formula, space group, functional, result
LiYS2, R-3m, SG4, "unit-cell volume (hexagonal axes, 12 atoms) 233.9 Å³"
LuIr, P63/mmc, r²SCAN, cell volume V 85.99 Å³; number of atoms in the cell 4; volume per atom 21.50 Å³
CoSnBr6, C2/c, r2SCAN+U+rVV10, cell volume V (32 atoms) 921.9 Å³
SnZn5S6, P3m1, MACE-MPA-0+D3(BJ) (machine-learned potential), unit cell volume 252.5 Å³; number of formula units Z 1